DFT results

formula & symmetry & case & functional & remark & electron effective mass [m_e] \\
\hline
Cs$_3$Cr$_2$I$_9$ & P6$_3$/mmc, hexagonal & - & r2SCAN+U+rVV10 & - & 2.10 \\
FrRb$_2$SiF$_7$ & P4/mbm, tetragonal & - & r2SCAN & - & 0.46 \\
LiAuS & Fddd & - & r2SCAN & - & 0.24 \\
MgMn2(PO4)2 & P-1 & - & r2SCAN+U & - & 0.52 \\
TaRuAs & F-43m & - & LDA & - & 0.29 \\
NaNCO & R3m, rhombohedral & P = 7.5 GPa & r2SCAN & - & 0.60 \\
Cs$_2$Rb$_2$AuBr$_3$ & Cmmm, orthorhombic & - & r2SCAN & doubtful & 1.01 \\
cubic MgCs$_{2}$GeCl$_{6}$ & Fm$\bar{3}$m & - & HSE12 & - & 0.42 \\
SrLa$_2$SnO$_6$ & R$\bar{3}$, rhombohedral & same cell size and shape as CaLa$_2$SnO$_6$ & WC & - & 0.54 \\
CsLiSeO$_3$·2H$_2$O & Cm, monoclinic & - & r2SCAN & - & 1.10 \\
CdZnSe$_2$ & Cm, monoclinic & - & r2SCAN+rVV10 & - & 0.12 \\
Cd$_2$SiGeP$_2$Bi$_2$ & C2, monoclinic & - & HISS & - & 0.04 \\